According to DFT-r2SCAN, Li2GaAlSe2S2 in C2, #5 has a unit cell volume of 339.2 Å³ and a number of formula units Z of 2.

According to DFT-r2SCAN, monoclinic AgO has a unit cell volume (Z = 4) of 108.4 Å³.

According to DFT-r2SCAN, Ti3NbAu2C2 in P3m1, #156 has a unit cell volume of 113.0 Å³, a number of formula units Z of 1 and a volume per atom of 14.12 Å³.

According to DFT-HSE06, Mg3MoO6 in R-3, #148 has a unit cell volume (hexagonal axes) of 646.8 Å³ and a number of formula units Z of 6.

According to DFT-r2SCAN, SrW5Si3 in I4/mmm, #139 has a unit cell volume (Z = 4) of 641.2 Å³ and a volume per atom of 17.81 Å³.

At the PET-OMat-S (machine-learned potential) level, RhPtAgAl3 in P4mm, #99 shows a unit cell volume of 89.72 Å³, a number of atoms in the cell of 6 and a volume per atom of 14.95 Å³.

According to DFT-PBEsol, Pt3Al in Fm-3m has a unit cell volume (Z = 4) of 238.8 Å³ and a volume per atom of 14.92 Å³.

At the DFT (LDA) level, La4CdNiO4 in Cmmm, #65 shows a unit cell volume of 406.2 Å³ and a number of atoms in the cell of 20.